When La2PdCuO6 (R-3, #148) is calculated with r2SCAN, the unit cell volume (hexagonal axes, 30 atoms) is 365.8 Å³.
When SrMo2O7 (P1) is calculated with r2SCAN, the unit cell volume is 286.6 Å³ and the number of formula units Z is 2.
We ran vdW-DF3-opt2 on ZnGa (R-3m, #166) and found that its unit cell volume (hexagonal axes) is 98.65 Å³ and its number of formula units Z is 3.
We ran rev-vdW-DF2 on HfZrCl4 (Pm, #6) and found that its unit cell volume is 124.3 Å³ and its number of formula units Z is 1.
We ran PET-OMat-S (machine-learned potential) on rocksalt ScN and found that its unit cell volume is 92.22 Å³ and its number of formula units Z is 4.
When Cu3In3Se4Br4 (P-4, #81) is calculated with r2SCAN+rVV10, the unit cell volume is 373.1 Å³, the number of formula units Z is 1 and the volume per atom is 26.65 Å³.
We ran HSE03 on Ag8Al (I4/mmm, #139) and found that its unit cell volume is 313.8 Å³ and its number of formula units Z is 2.
We ran LDA on AgCNS (Cm, #8) and found that its unit cell volume is 165.4 Å³ and its number of atoms in the cell is 8.
When ZrMg2Ga (I4/mmm) is calculated with HSE06, the unit cell volume (8 atoms) is 164.9 Å³ and the volume per atom is 20.61 Å³.
When SrNd2BeO5 (Pna21) is calculated with r2SCAN, the unit cell volume (36 atoms) is 456.5 Å³.
We ran rVV10 on C2H12B2N2 (P21/c, #14) and found that its unit cell volume (36 atoms) is 260.3 Å³.
When Mg3NbIr4 (Cmmm, #65) is calculated with PBEsol, the unit cell volume (16 atoms) is 239.4 Å³.
When Zr4Ag3Au5 (I4mm) is calculated with MACE-MPA-0 (machine-learned potential), the unit cell volume is 464.0 Å³ and the number of formula units Z is 2.
We ran PBEsol on Ti2Cd (I4/mmm, #139) and found that its unit cell volume (Z = 2) is 105.6 Å³.
We ran r2SCAN on LaAuGe2 (Cmcm, #63) and found that its unit cell volume is 356.6 Å³ and its number of atoms in the cell is 16.
We ran r2SCAN on La3FeGe2 (Pnma, #62) and found that its unit cell volume is 647.3 Å³, its number of formula units Z is 4 and its volume per atom is 26.97 Å³.